| crystal | symmetry | case | method | result |
|---|---|---|---|---|
| Sr2MgNiSn6 | P-3m1, no. 164 | - | r²SCAN | states at the Fermi level per eV per atom of its element (Sr 4d) 0.30; states at the Fermi level per eV per atom of its element (Ni 3d) 0.87; states at the Fermi level per eV per atom of its element (Sn 5s) 0.11; states at the Fermi level per eV per atom of its element (Sn 5p) 0.50 |
| Ca3Pd2 | P4/mbm, no. 127 | - | r²SCAN | volume 25.2 Å³/atom |
| NaSrP | P-62m, no. 189 | T/K = 600 | r2SCAN+rVV10 | frequency below which heat is carried in 100 nm grains (50%) 61 cm-1; frequency below which heat is carried in 100 nm grains (90%) 170 cm-1 |
| Ag32F | Pm-3m, no. 221 | ISPIN = 1 | r²SCAN | calculated band gap 0.00 eV |
| C7H8Br2 | P-1, no. 2 | - | HSE06 | calculated band gap 2.70 eV |
| LaTi4Pd2 | P4_2/mnm, no. 136 | - | r²SCAN | magnetic moment 0.00 μB/atom |
| Pb2CoTeO6 | R-3, no. 148 | - | r2SCAN+U | electron effective mass 0.64 m_e |
| Nb3InBi | I4/mmm, no. 139 | - | r2SCAN+rVV10 | formation energy -0.04 eV/atom |